At the DFT (r2SCAN) level, Sc3RuIn3Ge2 [P-62m] shows an In 5p electron count per atom (filled states) of 2.2, a band center ε_5p − E_F of occupied In states of -3.57 eV, a Ge 4s electron count per atom (filled states) of 1.3, a band center ε_4s − E_F of occupied Ge states of -9.04 eV, a Ge 4p electron count per atom (filled states) of 3.3 and a band center ε_4p − E_F of occupied Ge states of -3.07 eV.
At the OFR2 level, Al2Y4O [I4/mmm] (with the lattice vectors of Y4In2O) (remark: doubtful: the average over energy may be far from the value at the Fermi level itself, and can even change the other way) shows a D(E) averaged from about 0.2 eV below to about 0.2 eV above E_F of 0.493 states/eV per atom.
According to r2SCAN+U, Pd3CoNa3O8 [C2/m] has a m_e* of 1.20 m₀.
At the MACE-MPA-0 (machine-learned potential) level, NiZr4Ge [I422] shows a lowest optical-branch frequency at the BZ center (negative for an imaginary mode) of 71.51 cm^-1.
At the DFT-PBEsol level, Cu3NiPt4 [P4/mmm] shows a ρ of 16.23 g cm⁻³, a nearest-neighbor distance averaged over all atoms of 2.613 angstrom, a unit-cell edge length a of 3.847 angstrom, a unit cell dimension c of 7.116 angstrom and an average distance from Pt to its 8 nearest neighbors of 2.620 angstrom.
At the RPBE level, an AcBaSiO3N(001) slab [Pnma] shows a RPBE adsorption energy of H of 0.55 eV.
According to HSE06+D3, C6H7FO3 [P1] (at a pressure of 2 GPa) has a calculated bandgap of 6.81 eV.
At the r2SCAN shifted to the HSE06 gap level, FeAsP [Pmn21] shows a calculated blueshift of the absorption onset from the bandgap of 0.37 eV, a lowest photon energy with direct absorption coefficient α_dir ≥ 10 μm⁻¹ of 2.08 eV, an optical absorption coefficient for vertical transitions at a wavelength of 589 nm of 12 per μm and a theoretical maximum power conversion efficiency of a 0.5 μm thick solar cell from direct absorption of 20.7 %.
At the r2SCAN+U level, CrGeNbO6 [P42nm] (temperature: 600 K) shows a cutoff frequency for 50% of the phonon heat transport in 100 nm grains of 124 cm^-1 and a cutoff frequency for 90% of the phonon heat transport in 100 nm grains of 321 cm^-1.
According to r2SCAN+rVV10, C11H14BCoF4 [Cc] has an average net Bader charge per Co atom of 0.80 e, an average net Bader charge per B atom of 2.52 e, an average net Bader charge per C atom of -0.12 e, an average net Bader charge per H atom of 0.10 e and an average net Bader charge per F atom of -0.87 e.
According to r2SCAN+U and HSE06, Cr3Mn3O8 [C2/m] has an electronic part of the relative permittivity (ε_el) of 4.65, an ionic permittivity of 5.25, a refractive index (RI) of 2.16, a linear birefringence of 0.089, a sub-gap reflectivity R of 0.134 and an electronic polarizability of 19.9 Å³ per formula unit.
According to r2SCAN+rVV10, Pt(100) [Fm-3m] on top of C(100) [Fd-3m] has a minimum interfacial distance of 2.03 angstrom.